Simulation summary

With r²SCAN+rVV10, we obtain for Tl3PbBr5 (P212121) a hull distance of 0.0 meV per atom, an atomization energy per atom of 2.95 eV atom⁻¹, a density of 6.98 g/cc and an E_form (SOC) of -0.912 eV atom⁻¹. In the lab, Tl3PbBr5 (P212121) shows a density of 6.8 g/cm³ (orthorhombic). Calculations on TbOF (R-3m) with DFT (r2SCAN) (remark: 4f levels left out) yield a hull distance of 0.0 meV per atom and a density of 8.08 g/cc. In experiments on TbOF (phase not stated), the density is 7.89 g/cm³. With DFT (r2SCAN), we obtain for CsSr2PaO5 (Immm) a hull distance of 10 meV per atom, an atomization energy per atom of 5.94 eV atom⁻¹, a density of 6.07 g/cc and an E_form (SOC) of -3.190 eV atom⁻¹. With DFT (r2SCAN), we obtain for CsRb(BH4)2 (R-3m) a hull distance of 2 meV per atom, an atomization energy per atom of 3.16 eV atom⁻¹ and a density of 2.27 g/cc. With r²SCAN+rVV10, we obtain for CsAuS (Cmcm) a hull distance of 0.0 meV per atom, an atomization energy per atom of 3.45 eV atom⁻¹, a density of 6.21 g/cc and an E_form (SOC) of -0.879 eV atom⁻¹. With r²SCAN+rVV10, we obtain for C12H12CoO6 (P2_1/c) a hull distance of 164 meV per atom, an atomization energy per atom of 5.06 eV atom⁻¹ and a density of 1.79 g/cc. With DFT (r2SCAN), we obtain for Rb2W2O3(O2)4·3H2O (P-1) a hull distance of 133 meV per atom, an atomization energy per atom of 4.33 eV atom⁻¹, a density of 4.34 g/cc and an E_form (SOC) of -1.353 eV atom⁻¹. Calculations on C26H24Cl2FeN8O10S2 (P-1) with r²SCAN+rVV10 yield a hull distance of 490 meV per atom, an atomization energy per atom of 4.70 eV atom⁻¹ and a density of 1.81 g/cc. With r²SCAN+U, we obtain for low-temperature 2H-BaMnO3 a hull distance of 0.0 meV per atom and a density of 5.79 g/cc. When BaMnO3 (β, hexagonal, P63/mmc) is measured, the density is 6.07 g/cm³ (pycnometry). With r²SCAN+U, we obtain for pyrochlore Lu2V2O7 a hull distance of 35 meV per atom and a density of 7.71 g/cc. With r²SCAN+rVV10, we obtain for Hg3(BO3)2 (R-3c) a hull distance of 0.0 meV per atom, an atomization energy per atom of 4.35 eV atom⁻¹, a density of 8.19 g/cc and an E_form (SOC) of -1.446 eV atom⁻¹. With DFT (r2SCAN), we obtain for CaSeO3 (Pnma) a hull distance of 22 meV per atom, an atomization energy per atom of 4.64 eV atom⁻¹ and a density of 3.85 g/cc. Calculations on Cu3Co9O16 (Cm) with r²SCAN+U yield a hull distance of 18 meV per atom and a density of 6.14 g/cc. With r²SCAN+rVV10, we obtain for Rb2GdCl5 (Pnma) a hull distance of 0.0 meV per atom, an atomization energy per atom of 4.13 eV atom⁻¹ and a density of 3.69 g/cc. With DFT (r2SCAN), we obtain for Rb3BiV2O8 (P-3m1) a hull distance of 0.0 meV per atom, an atomization energy per atom of 4.92 eV atom⁻¹, a density of 4.60 g/cc and an E_form (SOC) of -2.262 eV atom⁻¹. With DFT (r2SCAN), we obtain for Cs2SiH6 (P-3m1) a hull distance of 26 meV per atom, an atomization energy per atom of 2.49 eV atom⁻¹ and a density of 3.45 g/cc. With r²SCAN+U, we obtain for RaSr3Co4O12 (P1) a hull distance of 17 meV per atom, a density of 5.98 g/cc and an E_form (SOC) of -1.918 eV atom⁻¹. With DFT (r2SCAN), we obtain for Ag5IO6 (R-3c) a hull distance of 0.0 meV per atom, an atomization energy per atom of 2.99 eV atom⁻¹, a density of 7.74 g/cc and an E_form (SOC) of -0.255 eV atom⁻¹. Calculations on C11H16N3O8P (P-1) with r²SCAN+rVV10 yield a hull distance of 517 meV per atom, an atomization energy per atom of 4.44 eV atom⁻¹ and a density of 1.59 g/cc. With DFT (r2SCAN), we obtain for YAuOTe (P4/nmm) a hull distance of 137 meV per atom, an atomization energy per atom of 5.09 eV atom⁻¹, a density of 8.77 g/cc and an E_form (SOC) of -1.916 eV atom⁻¹. Calculations on Tl2SrGeI6 (R3) with r²SCAN+rVV10 yield a hull distance of 71 meV per atom, an atomization energy per atom of 2.85 eV atom⁻¹, a density of 5.18 g/cc and an E_form (SOC) of -0.859 eV atom⁻¹. Calculations on RbNa2ZrF8 (P2/m) with DFT (r2SCAN) yield a hull distance of 40 meV per atom, an atomization energy per atom of 4.52 eV atom⁻¹ and a density of 3.13 g/cc. Calculations on BaPb2MnSe4 (Cmcm) with r²SCAN+rVV10 yield a hull distance of 49 meV per atom, an atomization energy per atom of 3.97 eV atom⁻¹, a density of 6.52 g/cc and an E_form (SOC) of -1.075 eV atom⁻¹. With DFT (r2SCAN), we obtain for NiInIO6 (P4_2nm) a hull distance of 2 meV per atom, an atomization energy per atom of 3.76 eV atom⁻¹, a density of 6.36 g/cc and an E_form (SOC) of -0.931 eV atom⁻¹. With r²SCAN+rVV10, we obtain for CuAsO2 (P-1) a hull distance of 117 meV per atom, an atomization energy per atom of 4.12 eV atom⁻¹ and a density of 5.19 g/cc. Calculations on SrCuZn2F8 (Cmmm) with r²SCAN+U yield a hull distance of 87 meV per atom and a density of 4.50 g/cc. With r²SCAN+rVV10, we obtain for C9H8ClCoN3O3 (Cc) a hull distance of 202 meV per atom, an atomization energy per atom of 5.04 eV atom⁻¹ and a density of 1.84 g/cc. With DFT (r2SCAN), we obtain for YZn3As3 (P6_3/mmc) a hull distance of 0.0 meV per atom, an atomization energy per atom of 3.13 eV atom⁻¹ and a density of 5.67 g/cc. Calculations on Ba3In2TeO9 (Immm) with DFT (r2SCAN) yield a hull distance of 0.0 meV per atom, an atomization energy per atom of 4.87 eV atom⁻¹, a density of 6.96 g/cc and an E_form (SOC) of -2.279 eV atom⁻¹. With r²SCAN+U, we obtain for RbVF4 (C2/c) a hull distance of 6 meV per atom and a density of 3.85 g/cc. Calculations on TlBaNbS4 (Pnma) with r²SCAN+rVV10 yield a hull distance of 0.0 meV per atom, an atomization energy per atom of 4.79 eV atom⁻¹, a density of 4.68 g/cc and an E_form (SOC) of -1.383 eV atom⁻¹. Calculations on C7H9CoNO7 (P-1) with r²SCAN+U+rVV10 yield a hull distance of 128 meV per atom and a density of 2.12 g/cc.